Simulation summary

crystal	symmetry	system	theory	remark	E_form (E_F at midgap) [eV]
Sr2MgAs2	Cmc21	Pm_Sr center, site 4a at 0 0.04 0, in the growth that favours it most	r2SCAN+rVV10 with HSE06 band edges	-	0.18
SrSnS3	Pnma	Sn_S center, site 4c at 0.47 0.25 0.1, in the growth that favours it most	r2SCAN with HSE06 band edges	further charges may be stable	2.32
CdSbS2Cl	Pnma	V_Cl center, in the growth that favours it most	r2SCAN with HSE06 band edges	further charges may be stable	0.55
Mg2InPN4	Pmn21	N vacancy, site 4b at 0.21 0.82 0.1, in equilibrium with the phases into which the crystal would decompose	r2SCAN with HSE06 band edges	-	2.39
CaIn2P2	P63/mmc	N_P center, in the growth that favours it most	r2SCAN with HSE06 band edges	-	1.40
BaZn2Si2O7	Cmcm	V_Zn center, in the growth that favours it most	r2SCAN with HSE06 band edges	further charges may be stable	2.71
2H-SnS2	P-3m1	Sn_i center, in the growth that favours it most	r2SCAN+rVV10 with HSE06 band edges	further charges may be stable	0.27
HP2-SiS2	P21/c	N on S's site, site 4e at 0.41 0.14 0.58, in the growth that favours it most	r2SCAN with HSE06 band edges	-	1.80
DyPdBi	F-43m	V_Dy center, in the growth that favours it most	r2SCAN with HSE06 band edges	-	0.88
scheelite ZrGeO4	-	N_O center, in the growth that favours it most	r2SCAN with HSE06 band edges	-	2.45
ZnInGaO4	R3m	La on Ga's site, in the growth that favours it most	r2SCAN with HSE06 band edges	-	2.30
Cd4TeSe3	P-43m	Se vacancy, in the growth that favours it most	r2SCAN+rVV10 with HSE06 band edges	further charges may be stable	1.09
Pt2SnS6	C2/m	Sn_Pt center, in the growth that favours it most	r2SCAN+rVV10 with HSE06 band edges	-	0.15
MoN2	P63/mmc	O on N's site, in equilibrium with the phases into which the crystal would decompose	r2SCAN with HSE06 band edges	-	2.40
La2S3	Pnma	F_S center, site 4c at 0.01 0.25 0.39, in the growth that favours it most	r2SCAN+rVV10 with HSE06 band edges	-	-0.41
CuGa3As2Se2	P-4m2	V_As center, in the growth that favours it most	r2SCAN with HSE06 band edges	further charges may be stable	2.79